First-principles data

Within r2SCAN+rVV10, monoclinic Cs<sub>3</sub>YSc<sub>2</sub>Te<sub>6</sub> in C2/m is found to have a formation energy of -1.54 eV/atom.
Within r2SCAN+U, triclinic Ca<sub>5</sub>FeSi<sub>6</sub>O<sub>18</sub> in P-1 is found to have a shear modulus of 51.5 GPa, a Young's modulus of 133 GPa, a Poisson ratio of 0.29, a density of 3.07 g/cm³, a hydrostatic bulk modulus of 104 GPa and a universal anisotropy index of 0.64.